crystal  space group  theory  formation energy [eV/atom]  measured
Os2IrHg2Zn  P4/mmm  DFT (r2SCAN)  0.75  -
diniobium carbide  P-3m1  r²SCAN+rVV10  -0.59  Nb2C (phase not stated): formation enthalpy = -45.4 kcal/mol (298 K)
NaLiCu2Te2  P-4m2  hybrid DFT (HSE06)  -0.63  -
Li2CdSnSe4  Pmn2_1  HSEsol  -0.90  -
SrAg2Ge2  I4/mmm  DFT (r2SCAN)  -0.37  -
BaScHO2  P4/mmm  r²SCAN+rVV10  -2.75  -
ordered BrClO  Imma  rev-vdW-DF2  0.14  -
Y2ScPt3  Immm  DFT (r2SCAN)  -1.34  -